r²SCAN predicts that HfLa2O5 (Pnma) has an energy above hull of 30 meV/atom, a cohesive energy of 7.32 eV/atom, a density of 6.79 g/cm³ and a formation energy with spin-orbit coupling of -3.767 eV/atom.

r²SCAN gives δ-MgB2H8 a field gradient Vzz (Mg) of 0.28 ×10²¹ V/m², a field gradient's asymmetry (Mg) of 0.53, a quadrupole coupling size (Mg) of 1.35 MHz, a highest NQR line (Mg) of 0.385 MHz, a field gradient Vzz (B) of 0.42 ×10²¹ V/m² and a field gradient's asymmetry (B) of 0.75.

r2SCAN+U+rVV10 predicts that MnF5 (P21) has an energy above hull of 62 meV/atom and a density of 3.39 g/cm³.

r²SCAN gives BiLaCa2O6 (R-3) an elastic constant (C15) of -8.1 GPa.

r2SCAN+rVV10 shifted to the HSE06 gap predicts that Sm2PmLi3Te6 (C2/m) (remark: 4f levels left out) has a calculated onset above band gap of 1.27 eV, an onset of direct absorption at 10 per μm of 2.68 eV, a direct absorption at 589 nm of 0.00 per μm and an efficiency of an ideal solar cell 0.5 μm thick by direct absorption of 4.6 %.

HSE gives PbIn2CdP4 (I-4) a calculated band gap of 0.54 eV.

r2SCAN+rVV10 gives Y4Sb2AsSe (P2/m) a states at the Fermi level per eV per atom of its element (Y 4d) of 0.37, a states at the Fermi level per eV per atom of its element (Sb 5s) of 0.002, a states at the Fermi level per eV per atom of its element (Sb 5p) of 0.081, a states at the Fermi level per eV per atom of its element (As 4s) of 0.002, a states at the Fermi level per eV per atom of its element (As 4p) of 0.060 and a states at the Fermi level per eV per atom of its element (Se 4p) of 0.046.

RPA@r2SCAN predicts that NbCo2Si2 (I4/mmm) has an energy of formation of -0.43 eV/atom.

r²SCAN gives InS (Pnnm) a density of 4.91 g/cm³, an energy above competing phases of -37 meV/atom and a cohesive energy of 3.38 eV/atom. Experimentally, it has a density of 5.18 g/cm³.

r²SCAN gives LaRhSb (Pnma) a plasma frequency of 2.94 eV, a rms Fermi velocity of 3.23 ×10⁵ m/s, a resistivity times mean free path of 19.5 ×10⁻¹⁶ Ω m², a lowest plasma frequency of 2.53 eV, a highest plasma frequency of 3.60 eV and a resistivity times mean free path along best axis of 12.7 ×10⁻¹⁶ Ω m².

ωB97X gives a Hf_Ti center in TiSi2C3 (P3m1) (1-in-9 replacement) a calculated widest gap near the Fermi level of 6.203 eV and a calculated gap between filled and empty levels of 6.203 eV.

r2SCAN+rVV10 with HSE06 band edges predicts that Zn on Cd's site in Cd4ZnTe5 (R3m) (site 3a at 0 0 0, in the growth that favours it most) has a formation energy with Fermi level in mid gap of 0.01 eV.